First-principles data

HSE06+D3 run on 3R-MoSe2 (R3m) finished: unit-cell volume (hexagonal axes) = 181.3 Å³, number of formula units Z = 3
r2SCAN-L run on Al₂PtMo (#123) finished: cell volume V = 58.73 Å³, number of formula units Z = 1
PBE+U run on AlNi₂AsO₆ (#63) finished: cell volume = 521.6 Å³, number of atoms in the cell = 40
DFT (PBEsol) run on TiSiC₂ (#160) finished: unit-cell volume (hexagonal axes, Z = 6) = 277.5 Å³, volume per atom = 11.56 Å³
GFN1-xTB (tight binding) run on Ni8GeSi7 (Pm) (remark: doubtful: it relaxed to a cell whose proportions differ from the given one's by over 8%) finished: cell volume V (16 atoms) = 221.2 Å³, volume per atom = 13.83 Å³
WC run on CdKSb (#129) finished: unit-cell volume = 187.0 Å³, number of formula units Z = 2
PBE+D3 run on α-cristobalite SiO2 (P41212) finished: unit cell volume = 154.9 Å³, number of atoms in the cell = 12
DFT (r2SCAN) run on Hf₂N₂O (#3) finished: cell volume V = 247.6 Å³, number of formula units Z = 4, volume per atom = 12.38 Å³
EAM (force field) run on MoTa (#65) finished: unit cell volume (4 atoms) = 66.55 Å³
SevenNet-l3i5 (machine-learned potential) run on AgAuNiPd (#8) finished: cell volume V = 125.4 Å³, number of formula units Z = 2
SevenNet-0+D3(BJ) (machine-learned potential) run on C₆HI₂N₃O₆ (#5) finished: cell volume V = 552.4 Å³, number of formula units Z = 2, volume per atom = 15.34 Å³
DFT (r2SCAN) run on CuSrAs (#194) finished: volume of the unit cell = 133.8 Å³, number of formula units Z = 2
DFT (r2SCAN) run on Ti₂₀Li₉N₃₀ (#12) finished: unit-cell volume (118 atoms) = 1113 Å³, volume per atom = 9.430 Å³
HSE06+D3 run on UOF4 (Cmc21) finished: volume of the conventional unit cell = 408.0 Å³, number of formula units Z = 4, volume per atom = 17.00 Å³
HSE06+D3 run on InCdIO₆ (#102) finished: unit cell volume = 223.4 Å³, number of formula units Z = 2
PBE+D3(BJ) run on BiSbSeTe₂ (#6) finished: volume of the conventional unit cell (Z = 2) = 306.7 Å³, volume per atom = 30.67 Å³
DFT (PBEsol) run on ordered Zn₀.₂Cd₀.₈S₀.₈Se₀.₂ (#1) finished: unit cell volume = 240.5 Å³, number of atoms in the cell = 10
PET-OMat-S (machine-learned potential) run on ordered In₀.₂₅Al₀.₇₅Sb (#160) finished: volume of the unit cell (hexagonal axes, 24 atoms) = 761.1 Å³
DFT (r2SCAN) run on Y₂Zr₂O₇ (yttrium zirconate) (#12) finished: cell volume V (22 atoms) = 359.5 Å³
PET-OMat-S (machine-learned potential) run on Ge₅C₃ (#8) finished: conventional cell volume = 237.5 Å³, number of atoms in the cell = 16
r2SCAN+rVV10 run on (C₆H₁₃N₂)(H₂AsO₄)·H₂O (#2) finished: unit cell volume (62 atoms) = 497.2 Å³, volume per atom = 8.020 Å³
PET-MAD-S 1.6 (machine-learned potential) run on AgLi₄F₅ (#166) finished: cell volume (hexagonal axes, Z = 3) = 276.2 Å³
PET-OMAD-S (machine-learned potential) run on Hf5TiIn2 (C222) finished: volume of the conventional unit cell = 329.6 Å³, number of atoms in the cell = 16
DFT (PBEsol) run on Hf2P2S (P-3m1) finished: conventional cell volume (5 atoms) = 88.15 Å³
hybrid DFT (HSE06) run on InGeBi (Cm) finished: volume of the conventional unit cell = 317.0 Å³, number of formula units Z = 4
SevenNet-l3i5 (machine-learned potential) run on Al₄Ni₂Co₃Ru₃ (#10) finished: unit cell volume = 148.1 Å³, number of atoms in the cell = 12
DFT (PBEsol) run on wurtzite CdTe (P63mc) finished: unit cell volume (Z = 2) = 136.9 Å³
DFT (r2SCAN) run on CuSr₂F₆ (#139) finished: cell volume = 240.8 Å³, number of formula units Z = 2
DFT (r2SCAN) run on Sr2VO4F (P21/c) finished: unit-cell volume = 544.6 Å³, number of formula units Z = 4
DFT (r2SCAN) run on Nb₂NaO₄ (#187) finished: conventional cell volume (14 atoms) = 180.2 Å³
DFT (r2SCAN) run on FeNb2Ga2 (P4/mbm) finished: volume of the unit cell (10 atoms) = 157.2 Å³
DFT (r2SCAN) run on Nb₄Ta₂C₅ (#12) finished: volume of the conventional unit cell (Z = 2) = 267.3 Å³